First-principles data

Compound	Symmetry	Theory	Remark	Result
TaGa3	I4/mmm	r²SCAN	-	unit-cell volume (Z = 2) 124.4 Å³
Ba2PdNiSb2 (barium palladium nickel antimonide)	P-6m2	HSE12	doubtful	unit-cell volume 178.0 Å³; number of atoms in the cell 6
intermetallic TiPt3Ag2	P2/m	EAM (force field)	doubtful: it relaxed to a cell whose proportions differ from the given one's by over 8%	unit-cell volume 93.57 Å³; number of formula units Z 1
BaOsGeO6	P-31m	PBEsol	-	unit-cell volume (18 atoms) 265.3 Å³
FeSi-type OsSi	-	LDA	-	unit-cell volume (8 atoms) 105.2 Å³
intermetallic BaPdIn2	Cmcm	r²SCAN	-	unit-cell volume (16 atoms) 437.4 Å³
La8Ge5Te	I-4	r²SCAN	-	unit-cell volume 838.0 Å³; number of atoms in the cell 28; volume per atom 29.93 Å³
WMoO6 (tungsten molybdenum oxide)	Pmma	r²SCAN	-	unit-cell volume 218.3 Å³; number of formula units Z 2